First-principles data

| Compound | Space group | Functional | Remark | Result |
|---|---|---|---|---|
| rock-salt zirconium(IV) carbide | - | PBEsol | - | unit cell volume 102.0 Å³; number of atoms in the cell 8 |
| B2 AlIr | - | BLYP | - | unit cell volume (2 atoms) 28.72 Å³ |
| AcSnRuO6 | P-31c | r2SCAN | - | unit cell volume (18 atoms) 262.8 Å³ |
| Cl$_{4}$CsGa$_{2}$LiS$_{2}$ | P1, no. 1 | HSEsol | - | unit cell volume 263.7 Å³; number of atoms in the cell 10 |
| scheelite strontium tungsten oxide | - | r2SCAN | - | unit cell volume 352.3 Å³; number of formula units Z 4 |
| C$_{4}$H$_{9}$NO$_{4}$S | Pc, no. 7 | r²SCAN+rVV10 | - | unit cell volume 348.5 Å³; number of formula units Z 2; volume per atom 9.170 Å³ |
| GaInSSe | Pm, no. 6 | r²SCAN+SOC | - | unit cell volume (8 atoms) 239.7 Å³ |
| AgGeY | P-62m, no. 189 | PBE | - | unit cell volume (9 atoms) 188.4 Å³ |
| NaO$_{3}$RbSi | Pc, no. 7 | r2SCAN | - | unit cell volume (24 atoms) 362.4 Å³ |
| CSi$_{2}$Sn | Fmm2, no. 42 | r2SCAN | - | unit cell volume (Z = 4) 298.7 Å³ |
| Ti3Ru2In3 | P-62m | PBEsol | - | unit cell volume 137.6 Å³; number of atoms in the cell 8 |
| OI-hafnium dioxide | - | PBE | - | unit cell volume (Z = 8) 275.4 Å³ |
| Au$_{6}$In$_{2}$Sb | C2/m, no. 12 | r2SCAN | doubtful: it relaxed to a cell whose proportions differ from the given one's by over 8% | unit cell volume (Z = 2) 365.3 Å³; volume per atom 20.30 Å³ |
| CuMgO2 | Cmme | r2SCAN | - | unit cell volume (16 atoms) 150.1 Å³; volume per atom 9.380 Å³ |
| hexagonal trisodium antimonide | P6$_{3}$/mmc, no. 194 | rSCAN | - | unit cell volume 233.0 Å³; number of formula units Z 2; volume per atom 29.13 Å³ |
| Sr2Na2AsPO8 | Amm2 | r2SCAN | - | unit cell volume 407.9 Å³; number of formula units Z 2; volume per atom 14.57 Å³ |
| antifluorite dimagnesium germanide | Fm-3m, no. 225 | PET-OMAD-S (machine-learned potential) | - | unit cell volume 257.2 Å³; number of formula units Z 4 |
| L21 Co$_{2}$FeGa | - | RPBE | - | unit cell volume 192.3 Å³; number of formula units Z 4; volume per atom 12.02 Å³ |
| CuMg$_{5}$Rh$_{6}$ | Immm, no. 71 | PBEsol | - | unit cell volume (24 atoms) 341.8 Å³ |
| Ge$_{6}$Ir$_{7}$Sc$_{4}$ | Im-3m, no. 229 | r2SCAN | - | unit cell volume (Z = 2) 540.6 Å³ |
| Ba3Pb2SnS6 | C2 | r²SCAN+rVV10+SOC | - | unit cell volume (Z = 2) 709.5 Å³; volume per atom 29.56 Å³ |
| HfPd$_{6}$Zn | P4/mmm, no. 123 | r²SCAN+SOC | - | unit cell volume (8 atoms) 121.5 Å³ |
| Hf$_{2}$NbSc | Pmm2, no. 25 | PBE | - | unit cell volume (Z = 1) 86.28 Å³; volume per atom 21.57 Å³ |
| Ga$_{4}$InP$_{3}$Sb$_{2}$ | R3m, no. 160 | PET-OMAD-S+D3(BJ) (machine-learned potential) | - | unit cell volume (hexagonal axes) 708.0 Å³; number of formula units Z 3 |
| ordered GaP$_{0.5}$As$_{0.5}$ | Cm, no. 8 | AM05 | - | unit cell volume (16 atoms) 350.0 Å³ |
| OsSTe | P2$_{1}$3, no. 198 | r²SCAN+rVV10 | - | unit cell volume (12 atoms) 220.4 Å³; volume per atom 18.37 Å³ |
| Al$_{3}$K$_{2}$ | I4/mmm, no. 139 | HISS+SOC | - | unit cell volume (Z = 4) 607.5 Å³ |
| BaTh2PN5 | I4/mcm | r2SCAN | - | unit cell volume (36 atoms) 527.0 Å³; volume per atom 14.64 Å³ |
| YbTe (ytterbium(II) telluride) | Fm-3m, no. 225 | RPBE | - | unit cell volume (Z = 4) 261.3 Å³; volume per atom 32.67 Å³ |
| Cl$_{4}$H$_{4}$NP | C2/m, no. 12 | r2SCAN | - | unit cell volume 794.0 Å³; number of atoms in the cell 40 |
| Fe4CoNiPd2Al8 | I4/mmm | r2SCAN | - | unit cell volume 404.2 Å³; number of atoms in the cell 32 |
| Ir$_{2}$O$_{6}$Os | P4$_{2}$/mnm, no. 136 | PBEsol | - | unit cell volume 189.4 Å³; number of formula units Z 2; volume per atom 10.52 Å³ |